First-principles data

Calculations on LiSr2ReN4 [P21/m] with r²SCAN yield a C_V at 50 K of 32.8 J/(mol K), a C_V at 100 K of 75.2 J/(mol K), a C_V at 200 K of 126.4 J/(mol K), a C_V at 298 K of 152.8 J/(mol K), a C_V at 600 K of 183.2 J/(mol K) and a C_V at 1000 K of 193.6 J/(mol K). With r²SCAN, we obtain for AlHf3N [#63] a C_V at 50 K of 30.0 J/(mol K), a C_V at 100 K of 64.5 J/(mol K), a C_V at 200 K of 96.0 J/(mol K), a C_V at 298 K of 109.0 J/(mol K), a C_V at 600 K of 120.5 J/(mol K) and a C_V at 1000 K of 123.0 J/(mol K). In experiments on AlHf3N (phase not stated), the heat capacity is 124 J/(mol K) (ceramic, 298 K). Calculations on Ho2O4SeSi [#57] with r²SCAN yield a C_V at 50 K of 33.6 J/(mol K), a C_V at 100 K of 75.2 J/(mol K), a C_V at 200 K of 124.0 J/(mol K), a C_V at 298 K of 150.4 J/(mol K), a C_V at 600 K of 182.4 J/(mol K) and a C_V at 1000 K of 192.8 J/(mol K). With r²SCAN+rVV10, we obtain for Fe2Rb3S4 [#62] a C_V at 50 K of 84.6 J/(mol K), a C_V at 100 K of 145.8 J/(mol K), a C_V at 200 K of 194.4 J/(mol K), a C_V at 298 K of 209.7 J/(mol K), a C_V at 600 K of 220.5 J/(mol K) and a C_V at 1000 K of 223.2 J/(mol K). With r²SCAN+U, we obtain for cesium tetrafluoromanganate(II) (Cs2MnF4) [#139] a C_V at 50 K of 58.1 J/(mol K), a C_V at 100 K of 110.6 J/(mol K), a C_V at 200 K of 150.5 J/(mol K), a C_V at 298 K of 162.4 J/(mol K), a C_V at 600 K of 171.5 J/(mol K) and a C_V at 1000 K of 173.6 J/(mol K). With r²SCAN+rVV10, we obtain for CsYbS2 [R-3m] a C_V at 50 K of 38.0 J/(mol K), a C_V at 100 K of 68.0 J/(mol K), a C_V at 200 K of 89.2 J/(mol K), a C_V at 298 K of 94.8 J/(mol K), a C_V at 600 K of 98.4 J/(mol K) and a C_V at 1000 K of 99.2 J/(mol K). With r²SCAN, we obtain for AlCuGaO4 [#91] a C_V at 50 K of 10.5 J/(mol K), a C_V at 100 K of 41.3 J/(mol K), a C_V at 200 K of 95.2 J/(mol K), a C_V at 298 K of 126.0 J/(mol K), a C_V at 600 K of 159.6 J/(mol K) and a C_V at 1000 K of 168.7 J/(mol K). Calculations on La3CoGaS7 [P63] with r²SCAN yield a C_V at 50 K of 80 J/(mol K), a C_V at 100 K of 175 J/(mol K), a C_V at 200 K of 253 J/(mol K), a C_V at 298 K of 277 J/(mol K), a C_V at 600 K of 293 J/(mol K) and a C_V at 1000 K of 298 J/(mol K). With r²SCAN+rVV10, we obtain for SSe2Sr6Te3 [#12] a C_V at 50 K of 138 J/(mol K), a C_V at 100 K of 238 J/(mol K), a C_V at 200 K of 282 J/(mol K), a C_V at 298 K of 292 J/(mol K), a C_V at 600 K of 298 J/(mol K) and a C_V at 1000 K of 299 J/(mol K). Calculations on SV4Zr9 [#63] with r²SCAN yield a C_V at 50 K of 111 J/(mol K), a C_V at 100 K of 238 J/(mol K), a C_V at 200 K of 314 J/(mol K), a C_V at 298 K of 332 J/(mol K), a C_V at 600 K of 344 J/(mol K) and a C_V at 1000 K of 347 J/(mol K). Calculations on Mg2SnSiAs4 [I-4] with r²SCAN+rVV10 yield a C_V at 50 K of 53.6 J/(mol K), a C_V at 100 K of 108.8 J/(mol K), a C_V at 200 K of 163.2 J/(mol K), a C_V at 298 K of 181.6 J/(mol K), a C_V at 600 K of 194.4 J/(mol K) and a C_V at 1000 K of 197.6 J/(mol K). With r²SCAN, we obtain for NaNbO3 [R3c] a C_V at 50 K of 13.5 J/(mol K), a C_V at 100 K of 43.5 J/(mol K), a C_V at 200 K of 81.0 J/(mol K), a C_V at 298 K of 98.5 J/(mol K), a C_V at 600 K of 116.5 J/(mol K) and a C_V at 1000 K of 121.5 J/(mol K). Calculations on GeO14Ti3Y4 [#166] with r²SCAN yield a C_V at 50 K of 62 J/(mol K), a C_V at 100 K of 165 J/(mol K), a C_V at 200 K of 332 J/(mol K), a C_V at 298 K of 420 J/(mol K), a C_V at 600 K of 508 J/(mol K) and a C_V at 1000 K of 535 J/(mol K). With r²SCAN, we obtain for Ba3Bi2(PO4)4 [C2/c] a C_V at 50 K of 123 J/(mol K), a C_V at 100 K of 235 J/(mol K), a C_V at 200 K of 360 J/(mol K), a C_V at 298 K of 438 J/(mol K), a C_V at 600 K of 550 J/(mol K) and a C_V at 1000 K of 595 J/(mol K). With r²SCAN, we obtain for LiGaCl4 [P21/c] a C_V at 50 K of 52.8 J/(mol K), a C_V at 100 K of 91.8 J/(mol K), a C_V at 200 K of 126.0 J/(mol K), a C_V at 298 K of 137.4 J/(mol K), a C_V at 600 K of 146.4 J/(mol K) and a C_V at 1000 K of 148.2 J/(mol K). With r²SCAN, we obtain for Cu3PS2Se2 [#31] a C_V at 50 K of 57.6 J/(mol K), a C_V at 100 K of 115.2 J/(mol K), a C_V at 200 K of 165.6 J/(mol K), a C_V at 298 K of 182.4 J/(mol K), a C_V at 600 K of 195.2 J/(mol K) and a C_V at 1000 K of 197.6 J/(mol K). With r²SCAN, we obtain for RhScSi [#62] a C_V at 50 K of 11.7 J/(mol K), a C_V at 100 K of 36.0 J/(mol K), a C_V at 200 K of 59.4 J/(mol K), a C_V at 298 K of 66.9 J/(mol K), a C_V at 600 K of 72.6 J/(mol K) and a C_V at 1000 K of 74.1 J/(mol K). With r²SCAN+rVV10, we obtain for molybdenum(IV) telluride (MoTe2) [#11] a C_V at 50 K of 25.8 J/(mol K), a C_V at 100 K of 51.3 J/(mol K), a C_V at 200 K of 67.2 J/(mol K), a C_V at 298 K of 71.1 J/(mol K), a C_V at 600 K of 73.8 J/(mol K) and a C_V at 1000 K of 74.4 J/(mol K). With r²SCAN, we obtain for nickel monoboride (NiB) [#62] a C_V at 50 K of 3.8 J/(mol K), a C_V at 100 K of 14.2 J/(mol K), a C_V at 200 K of 28.8 J/(mol K), a C_V at 298 K of 37.0 J/(mol K), a C_V at 600 K of 45.8 J/(mol K) and a C_V at 1000 K of 48.4 J/(mol K). Experiment gives NiB (Cmcm) a heat capacity of 34.63 J/(mol K) (298.15 K). With r²SCAN+U, we obtain for FeO6TaTi [#102] a C_V at 50 K of 20.7 J/(mol K), a C_V at 100 K of 62.1 J/(mol K), a C_V at 200 K of 131.4 J/(mol K), a C_V at 298 K of 169.2 J/(mol K), a C_V at 600 K of 207.0 J/(mol K) and a C_V at 1000 K of 217.8 J/(mol K). With r²SCAN, we obtain for raspite (lead(II) tungstate) (PbWO4) a C_V at 50 K of 34.2 J/(mol K), a C_V at 100 K of 61.8 J/(mol K), a C_V at 200 K of 96.6 J/(mol K), a C_V at 298 K of 115.8 J/(mol K), a C_V at 600 K of 138.6 J/(mol K) and a C_V at 1000 K of 145.2 J/(mol K). In the lab, PbWO4 (I41/a) shows a heat capacity of 119.9 J/(mol K) (298 K). With r²SCAN+U, we obtain for BaMn3(P2O7)2 [P21/c] a C_V at 50 K of 62 J/(mol K), a C_V at 100 K of 165 J/(mol K), a C_V at 200 K of 293 J/(mol K), a C_V at 298 K of 367 J/(mol K), a C_V at 600 K of 477 J/(mol K) and a C_V at 1000 K of 519 J/(mol K). Calculations on AgCr4CuSe8 [#216] with r²SCAN yield a C_V at 50 K of 101 J/(mol K), a C_V at 100 K of 224 J/(mol K), a C_V at 200 K of 308 J/(mol K), a C_V at 298 K of 329 J/(mol K), a C_V at 600 K of 344 J/(mol K) and a C_V at 1000 K of 347 J/(mol K). With r²SCAN+rVV10, we obtain for Br6CdK4 [#167] a C_V at 50 K of 156 J/(mol K), a C_V at 100 K of 233 J/(mol K), a C_V at 200 K of 263 J/(mol K), a C_V at 298 K of 270 J/(mol K), a C_V at 600 K of 273 J/(mol K) and a C_V at 1000 K of 274 J/(mol K). Calculations on barium monoxide (BaO) [#194] with r²SCAN yield a C_V at 50 K of 16.4 J/(mol K), a C_V at 100 K of 32.2 J/(mol K), a C_V at 200 K of 43.4 J/(mol K), a C_V at 298 K of 46.8 J/(mol K), a C_V at 600 K of 49.0 J/(mol K) and a C_V at 1000 K of 49.6 J/(mol K). Measurements on BaO (Fm-3m) find a heat capacity of 47.4 J/(mol K) (298.15 K). With r²SCAN, we obtain for Cu3SSe3Ta [#160] a C_V at 50 K of 64.8 J/(mol K), a C_V at 100 K of 128.0 J/(mol K), a C_V at 200 K of 174.4 J/(mol K), a C_V at 298 K of 187.2 J/(mol K), a C_V at 600 K of 196.0 J/(mol K) and a C_V at 1000 K of 198.4 J/(mol K). With r²SCAN, we obtain for Sn3GeO8 [Immm] a C_V at 50 K of 23 J/(mol K), a C_V at 100 K of 79 J/(mol K), a C_V at 200 K of 167 J/(mol K), a C_V at 298 K of 217 J/(mol K), a C_V at 600 K of 274 J/(mol K) and a C_V at 1000 K of 289 J/(mol K). Calculations on BaSr2O3 [P-3m1] with r²SCAN yield a C_V at 50 K of 35.4 J/(mol K), a C_V at 100 K of 82.8 J/(mol K), a C_V at 200 K of 123.6 J/(mol K), a C_V at 298 K of 136.8 J/(mol K), a C_V at 600 K of 146.4 J/(mol K) and a C_V at 1000 K of 148.2 J/(mol K). Calculations on Bi3S6Sc [#11] with r²SCAN+rVV10 yield a C_V at 50 K of 81 J/(mol K), a C_V at 100 K of 156 J/(mol K), a C_V at 200 K of 216 J/(mol K), a C_V at 298 K of 233 J/(mol K), a C_V at 600 K of 245 J/(mol K) and a C_V at 1000 K of 248 J/(mol K). With r²SCAN+U+rVV10, we obtain for CdCl2-type nickel dichloride (NiCl2) a C_V at 50 K of 14.1 J/(mol K), a C_V at 100 K of 40.2 J/(mol K), a C_V at 200 K of 62.7 J/(mol K), a C_V at 298 K of 69.0 J/(mol K), a C_V at 600 K of 73.2 J/(mol K) and a C_V at 1000 K of 74.4 J/(mol K). Measurements on NiCl2 (R-3m) find a heat capacity of 71.7 J/(mol K) (298 K). Calculations on LiO6OsSm2 [#14] with r²SCAN yield a C_V at 50 K of 34 J/(mol K), a C_V at 100 K of 82 J/(mol K), a C_V at 200 K of 157 J/(mol K), a C_V at 298 K of 196 J/(mol K), a C_V at 600 K of 233 J/(mol K) and a C_V at 1000 K of 243 J/(mol K). Calculations on AuF6Ti [#2] with r²SCAN+U+rVV10 yield a C_V at 50 K of 45.6 J/(mol K), a C_V at 100 K of 91.2 J/(mol K), a C_V at 200 K of 142.4 J/(mol K), a C_V at 298 K of 167.2 J/(mol K), a C_V at 600 K of 189.6 J/(mol K) and a C_V at 1000 K of 196.0 J/(mol K).